DFT results

Compound	Space group	Functional	Result
Dy3 F1 O10 Si3	P21/c	r²SCAN	hole effective mass along [010] 3.1 m₀; mh* at 9° from [10−1] 21 m₀
Ba2La2Ge4O13	C2/c	r²SCAN	hole effective mass along [010] 4.9 m₀; mh* (5° from a) 23 m₀